C15H12BrClN2O3 [Cc] / r2SCAN+rVV10 shifted to the HSE06 gap / lowest photon energy with direct absorption coefficient α_dir ≥ 1 μm⁻¹: 3.27 eV / calculated absorption edge offset above E_g: 0.00 eV / lowest photon energy with direct absorption coefficient α_dir ≥ 10 μm⁻¹: 3.29 eV / α at 589 nm (direct transitions only): 0.00 per μm / ideal PCE at 0.5 μm absorber thickness (direct transitions only): 2.5 %
UHf2S6 [C2/m] / r2SCAN+rVV10 / absolute local spin moment on U including SOC: 1.70 μ_B / net spin magnetisation including spin-orbit coupling: 1.88 μB per formula unit
Ti5Co6Cu intermetallic [Immm], uniaxial strain ε = -3% along [001] / MACE-MPA-0 (machine-learned potential) / strain energy per atom: 4.911 meV/atom / uniaxial tensile stress (negative in compression): -4.045 GPa
ThCr2Si2-type BaPd2As2 [I4/mmm], at 3 GPa / PET-OMAD-S (machine-learned potential) / volume: 20 Å³/atom
strontium indium sulfide (SrIn2S4) [Fddd] / HSE06 hybrid DFT / calculated electronic band gap: 3.2 eV
AgHgSc2Au4Si4 [Imm2] / rMS-RPBEl / volume: 18 Å³/atom
VNi4Ga intermetallic [C2/m] / r2SCAN meta-GGA / electronic DOS at the Fermi energy: 0.63 per eV per atom
scandium tin sulfide (Sc3SnS6) [R-3], 300 K / r2SCAN meta-GGA / third-order anharmonic force in classically sampled thermal configurations as a percent of the harmonic force: 18 / four-phonon percentage of the total scattering rate of heat-carrying phonons: 4 / tunnelling contribution as a percentage of thermal conductivity: 9
sodium platinum indium oxide (Na4PtIn3O8) [C2/m] / r2SCAN meta-GGA / convex hull distance ΔE_hull: 65 meV/atom / energy of cohesion: 4.13 eV per atom / calculated density: 6.43 g cm⁻³ / formation energy with SOC: -1.638 eV per atom
alpha-LiNH2 [I-4] / r2SCAN meta-GGA / convex hull distance ΔE_hull: 0.0 meV/atom / energy of cohesion: 3.32 eV per atom / calculated density: 1.22 g cm⁻³; vs lab value: density 1.178 g/cm³ (290.65 K)
TlBa2Sr2V3O12 [P21/m] / HSE06 hybrid DFT / calculated smallest valence-to-conduction band separation at the same k-point: 4.40 eV / calculated band gap with SOC: 4.32 eV
ZrOSe [P213], holes / r2SCAN + SOC / S at carrier concentration 1e+18 cm⁻³ and T = 300 K: 522 uV/K / S at carrier concentration 1e+19 cm⁻³ and T = 300 K: 326 uV/K / S at carrier concentration 1e+20 cm⁻³ and T = 300 K: 146 uV/K / S at carrier concentration 1e+21 cm⁻³ and T = 300 K: 42 uV/K
BiMgTeO6 [P-31c] / r2SCAN + SOC (remark: The undoped crystal's own electrons and holes change the coefficient by 10 μV/K or more up to 10²¹ per cm³ at 300 K, up to 10²¹ at 600 K and up to 10²¹ at 900 K, and the second set's often at heavier doping and lower temperature too. Those values hang on the overlap, and on giving electrons and holes the same relaxation time. r2SCAN can close a real gap. HSE06 gives these bands no gap) / undoped electrical conductivity over relaxation time along the a axis at room temperature: 77 ×10¹⁸ per Ω m s / undoped electrical conductivity over relaxation time along the a axis at 600 K: 92 ×10¹⁸ per Ω m s / undoped electrical conductivity over relaxation time along the a axis at 900 K: 96 ×10¹⁸ per Ω m s / σ_c/τ (undoped, 300 K): 140 ×10¹⁸ per Ω m s / σ_c/τ (undoped, 600 K): 150 ×10¹⁸ per Ω m s / σ_c/τ (undoped, 900 K): 160 ×10¹⁸ per Ω m s
Zr5Sn3S [P63/mcm] / r2SCAN, from the Fermi surface / ⟨ω_p⟩: 2.43 eV
delafossite AgAlO2 [R-3m], (11-20) surface, ending in AgAlO2 over AgAlO2 / r2SCAN meta-GGA / isotropic surface stress f (tensile positive): 1.1 N/m
(O2)AuF6 [P-1] / r2SCAN+rVV10 shifted to the HSE06 gap / refractive index n (λ → ∞): 2.08 / ε_inf: 4.33 / refractive index at a wavelength of 589 nm: 2.44 / birefringence in the long-wavelength limit: 0.453 / optical birefringence at 589 nm: 1.475 / lowest photon energy with direct absorption coefficient α_dir ≥ 1 μm⁻¹: 1.80 eV